Computed values

## BaCdAu2Ag (F222)
r2SCAN results
calculated E_gap: 0.00 eV

## hexagonal MnNiSi, at 3 GPa
PBEsol+DMFT results
largest long-lived d-shell local moment in the paramagnetic state: 2.169 μ_B
largest instantaneous d-electron local moment: 2.735 μ_B

## vertical AlOCl/MoSe2 heterostructure of monolayers
r2SCAN+rVV10 with HSE06 band edges results
conduction band discontinuity ΔEc (positive if higher in the top layer): 2.43 eV

## NaInO2 (R-3m)
r2SCAN results
Fröhlich coupling constant for electrons: 1.41
Fröhlich polaron binding energy for electrons: 93.5 meV
electron large-polaron effective mass: 0.391 m0
hole Fröhlich coupling constant α: 4.84
hole Fröhlich polaron binding energy E_pol: 338.2 meV
effective mass of the large hole polaron: 16.214 m0